trigonal Bi$_{4}$GeS$_{7}$ (#164) | r2SCAN+rVV10 | magnetic moment: 0.00 μB per formula unit